{"formula": "NiRh4V4", "sg": "No. 139", "xc": "r2SCAN", "ρλ figure of merit along the worst transport axis [×10⁻¹⁶ Ω m²]": 18.5}
{"formula": "Cu2In3Mg4", "sg": "No. 12", "xc": "r2SCAN", "ρλ figure of merit along the worst transport axis [×10⁻¹⁶ Ω m²]": 17.4}
{"formula": "La3NiCu2", "sg": "Pnma", "xc": "r2SCAN", "ρλ figure of merit along the worst transport axis [×10⁻¹⁶ Ω m²]": 32.6}
{"formula": "GaInMgY", "sg": "No. 47", "xc": "r2SCAN", "ρλ figure of merit along the worst transport axis [×10⁻¹⁶ Ω m²]": 17.1}
{"formula": "BaCl8Cs4K3", "sg": "No. 166", "xc": "r2SCAN+rVV10", "ρλ figure of merit along the worst transport axis [×10⁻¹⁶ Ω m²]": 59.5}
{"formula": "Pd4Y5Zn", "sg": "No. 123", "xc": "r2SCAN", "ρλ figure of merit along the worst transport axis [×10⁻¹⁶ Ω m²]": 14.6}
{"formula": "CuMg4Zn2", "sg": "No. 166", "xc": "r2SCAN", "ρλ figure of merit along the worst transport axis [×10⁻¹⁶ Ω m²]": 12.8}
{"formula": "Ge4Pt2Sr3", "sg": "No. 12", "xc": "r2SCAN", "ρλ figure of merit along the worst transport axis [×10⁻¹⁶ Ω m²]": 54.4}
{"formula": "CuGaLa", "sg": "No. 194", "xc": "r2SCAN", "ρλ figure of merit along the worst transport axis [×10⁻¹⁶ Ω m²]": 17.2, "spin polarization of the current [%]": -36}
{"formula": "As3Ir4La2Sc", "sg": "No. 115", "xc": "r2SCAN", "ρλ figure of merit along the worst transport axis [×10⁻¹⁶ Ω m²]": 38.6}
{"formula": "AgLa2Pt2", "sg": "No. 127", "xc": "r2SCAN", "ρλ figure of merit along the worst transport axis [×10⁻¹⁶ Ω m²]": 22.6}
{"formula": "Pt9Rh2Zn", "sg": "No. 123", "xc": "r2SCAN", "ρλ figure of merit along the worst transport axis [×10⁻¹⁶ Ω m²]": 17.6}
{"formula": "GaNi2Zr", "sg": "No. 194", "xc": "r2SCAN", "ρλ figure of merit along the worst transport axis [×10⁻¹⁶ Ω m²]": 14.9}
{"formula": "Al2CuFeRh2Ti2", "sg": "No. 115", "xc": "r2SCAN", "ρλ figure of merit along the worst transport axis [×10⁻¹⁶ Ω m²]": 15.3}
{"formula": "MnNi3", "sg": "No. 12", "xc": "r2SCAN", "ρλ figure of merit along the worst transport axis [×10⁻¹⁶ Ω m²]": 12.9, "spin polarization of the current [%]": 58}
{"formula": "Ga3InZn3", "sg": "No. 194", "xc": "r2SCAN", "ρλ figure of merit along the worst transport axis [×10⁻¹⁶ Ω m²]": 13.1}
{"formula": "YFe2GeC", "sg": "Cmcm", "xc": "r2SCAN", "ρλ figure of merit along the worst transport axis [×10⁻¹⁶ Ω m²]": 50.9}
{"formula": "O3RhSr", "sg": "No. 62", "xc": "r2SCAN", "ρλ figure of merit along the worst transport axis [×10⁻¹⁶ Ω m²]": 34.0, "spin polarization of the current [%]": -100}
{"formula": "NiPtIrO6", "sg": "P-31c", "xc": "r2SCAN+U", "ρλ figure of merit along the worst transport axis [×10⁻¹⁶ Ω m²]": 171, "spin polarization of the current [%]": -100}
{"formula": "Al2NiSc", "sg": "No. 63", "xc": "r2SCAN", "ρλ figure of merit along the worst transport axis [×10⁻¹⁶ Ω m²]": 24.9}
{"formula": "LaCoGe", "sg": "Pnma", "xc": "r2SCAN", "ρλ figure of merit along the worst transport axis [×10⁻¹⁶ Ω m²]": 48.4}
{"formula": "Co6Sn6Y", "sg": "No. 191", "xc": "r2SCAN", "ρλ figure of merit along the worst transport axis [×10⁻¹⁶ Ω m²]": 25.6}
{"formula": "La2PdAl6Si4", "sg": "R-3m", "xc": "r2SCAN", "ρλ figure of merit along the worst transport axis [×10⁻¹⁶ Ω m²]": 74.1}
{"formula": "YAgZnGa2", "sg": "I-4m2", "xc": "r2SCAN", "ρλ figure of merit along the worst transport axis [×10⁻¹⁶ Ω m²]": 15.8}